Computed values

Q: What does r²SCAN+D3(BJ) give for C$_{4}$H$_{6}$O$_{2}$ (space group Fdd2) (4 GPa) (remark: doubtful)?
A: The direction-averaged hole mass m$_{h}$ (harmonic mean) is 1.944 mₑ.

Q: What does SCAN+rVV10 give for Sr$_{2}$FeCuO$_{4}$ (space group Amm2) (superlattice period 1 + 1)?
A: The theoretical band gap is 0.0 eV.

Q: What does r²SCAN give for SmPd2Si2 (space group I4/mmm)?
A: The bulk modulus is 139 GPa.

Q: What does vdW-DF3-opt1 give for ordered PbSe$_{0.8}$Te$_{0.2}$ (space group C2/m) (remark: doubtful: it includes the strain energy of another functional's geometry)?
A: The heat of formation is -0.5 eV per atom.

Q: What does HSE06+BSE give for C$_{6}$H$_{11}$NO$_{5}$ (space group P1)?
A: The binding energy of the first direct exciton is 3.157 eV and the real part of the complex refractive index at 589 nm with excitonic effects is 1.654.

Task: estimate the r²SCAN result for LaMn5P3 (space group Cmcm).
Answer: (ρλ)_max (worst transport axis) 66.9 ×10⁻¹⁶ Ω m²

Task: estimate the r²SCAN shifted to the HSE06 gap result for KScSeS (space group R3m).
Answer: n(0) 2.31, electronic contribution to the dielectric constant 5.35, index of refraction at 589 nm 2.47, Δn(λ → ∞) 0.163, optical anisotropy Δn (589 nm) 0.235 and direct absorption edge (α = 1 μm⁻¹) 3.28 eV

Task: estimate the r²SCAN+rVV10 result for the (011) surface of C18H12CuKN2O2 (space group P-1) (ending in H (out of COH) over H (out of CH2), C (out of CuC2NH), CH (out of C4H), C (out of CH2), N, 2 H (out of CH2), 3 C (out of C4H), CuCNH (out of CuC2NH), CH (out of CH2), C, 2 C, CO (out of COH) and C2H).
Answer: direction-averaged surface stress (tensile positive) 0.1 N/m

Task: estimate the r²SCAN result for LaTaO$_{4}$ (lanthanum tantalate) (space group I4$_{1}$/a).
Answer: electron–LO-phonon coupling constant α$_{e}$ 6.14 and mean energy of the longitudinal polar phonons 59 meV

Q: What does r²SCAN give for V$_{6}$RhGa (space group Pm$\bar{3}$) (spin-orbit: if heavy)?
A: The logarithmic average phonon frequency ω$_{log}$ in r2SCAN, including any spin-orbit correction is 23.7 meV, the clean-limit λ$_{L}$ (r2SCAN, SOC-corrected where applicable) is 90 nm, the superconducting coherence length in the clean limit is 22 nm, the relative spread of the superconducting gap over the Fermi surface (r2SCAN, with any SOC correction) is 48 % and the r2SCAN λ⟨ω²⟩ with spin-orbit correction where applied is 468 meV².

Q: What does r²SCAN give for Ca$_{2}$SnMoO$_{6}$ (space group P2$_{1}$/c)?
A: The calcium phonon band centre is 212 cm-1, the tin phonon band centre is 214 cm-1, the molybdenum phonon band centre is 246 cm-1 and the oxygen phonon band centre is 409 cm-1.

Q: What does r²SCAN give for Sr$_{4}$RhPd (space group C2/c)?
A: The stiffness coefficient c$_{46}$ is 2.7 GPa.

Q: What does r²SCAN give for Hf2Zr6Pd3Ag (space group P4/mmm)?
A: The theoretical band gap is 0.0 eV.

Task: estimate the r²SCAN result for N substituting for Sn (next to 2 Si and 2 Sn) in SiSn (space group P1) (1 in 16).
Answer: DOS within ~0.4 eV of E$_{F}$ 0.171 states/eV per atom

Q: What does r²SCAN give for LuSc3(BO3)4 (space group P-1)?
A: The V$_{zz}$(Lu) is -12.0 ×10²¹ V/m², the EFG asymmetry parameter η at the Lu site is 0.22, the unsigned quadrupole coupling constant (QCC) of Lu is 1010 MHz and the highest NQR transition frequency for Lu is 215 MHz.

Task: estimate the r²SCAN+U result for CuMg$_{14}$FeO$_{16}$ (space group Pmmm) (remark: metallic, and in good metals electrons carry most of the heat).
Answer: Pugh's ductility index (B/G) 1.49, longitudinal sound velocity v$_{L}$ 8.95 km/s, shear wave velocity 5.32 km/s, mean acoustic wave velocity 5.89 km/s, characteristic Debye temperature Θ 832 K and minimum lattice thermal conductivity κ$_{min}$ 2.5 W/mK

Task: estimate the HSE12 result for In$_{\mathrm{Mn}}$ in MnS (manganese sulfide) (space group I$\bar{4}$m2) (1 in every 16 substituted).
Answer: theoretical width of the largest electronic gap close to E$_{F}$ 2.257 eV, theoretical electronic gap between occupied and empty levels 0.855 eV, total spin moment per cell 4 μB and largest single-site spin moment (m$_{max}$) 4.493 μB

Task: estimate the r²SCAN+rVV10 result for C18H17BrOTi (space group P-1).
Answer: O 2p orbital occupancy per atom 4.5, VBM-referenced center of mass of the occupied O 2p partial DOS -4.95 eV, Br 4p orbital occupancy per atom 5.6 and VBM-referenced center of mass of the occupied Br 4p partial DOS -1.15 eV

Task: estimate the r²SCAN+rVV10 result for AgVICl$_{6}$ (space group P1).
Answer: V$_{zz}$(I) 164 ×10²¹ V/m², EFG asymmetry parameter η at the I site 0.24, unsigned quadrupole coupling constant (QCC) of I 2726 MHz and highest NQR transition frequency for I 808 MHz

Q: What does r²SCAN give for ZnBe$_{3}$Se$_{4}$ (space group P$\bar{4}$3m)?
A: The bulk modulus is 76 GPa.

Q: What does PBEsol give for Va$_{\mathrm{Ge}}$[0] (site 2 of 7) in Sn$_{4}$Si$_{4}$CGe$_{7}$ (space group Pm) (periodic cell with 32 atoms)?
A: The mean outward relaxation of the nearest neighbours around the defect is -0.489 Å and the maximum displacement of a host atom from its unrelaxed position is 2.015 Å.

Q: What does r²SCAN+U give for Sr$_{4}$MnTiO$_{8}$ (space group Cmmm)?
A: The heat of formation is -3.1 eV per atom.

Task: estimate the r²SCAN result for CaSnP$_{2}$O$_{8}$ (space group C2/m).
Answer: average electron effective mass 0.66 mₑ

Task: estimate the CHGNet 0.3.0 (machine-learned potential) result for CoNi5Cu4 (space group P4/mmm) (-2.4% uniaxial strain along [100]).
Answer: E$_{strain}$ 3.348 meV atom⁻¹ and uniaxial normal stress (compression negative) -4.161 GPa

Task: estimate the r²SCAN+D3(BJ) result for CH$_{2}$As$_{4}$ (space group P1).
Answer: heat of formation 0.3 eV per atom

Q: What does HSE12s+SOC give for SnPbGe$_{2}$Te$_{6}$ (space group P312) ((0001)-plane biaxial strain: -0.5%)?
A: The theoretical band gap is 0.0 eV.

Task: estimate the r²SCAN+rVV10 result for C$_{6}$H$_{4}$CsNO$_{3}$ (space group P2$_{1}$/c).
Answer: theoretical min. direct gap 3.01 eV

Q: What does r²SCAN give for CdAlBiTe(01$\bar{1}$8) surface (space group R3m)?
A: The surface energy γ is 0.4 J/m2.

Task: estimate the r²SCAN result for filled β-cristobalite-type CsTaN$_{2}$.
Answer: energy above the convex hull 0.0 meV atom⁻¹, E$_{coh}$ 5.68 eV per atom, volumetric mass density 6.47 g/cc and spin-orbit-corrected formation energy per atom -1.120 eV per atom

Task: estimate the r²SCAN+rVV10 with HSE06 band edges result for a Co$_{2}$FeAl(111) (Fm$\bar{3}$m) contact to YCuS$_{2}$(001) (Pnma) (remark: this method failed a lab check: a barrier's change between two metals on one substrate).
Answer: n-type SBH 1.21 eV and p-type SBH 1.45 eV

Task: estimate the r²SCAN result for YNbO$_{4}$ (yttrium niobate) (space group I4$_{1}$/amd).
Answer: direction-averaged hole mass m$_{h}$ (harmonic mean) 1.539 mₑ and relative energy E$_{rel}$ (reference: I41/a structure) 117.1 meV atom⁻¹

Q: What does r²SCAN give for Ni3PtGa2 (space group Cmmm)?
A: The electronic density of states N(E$_{F}$) with SO coupling is 0.46 per eV per atom.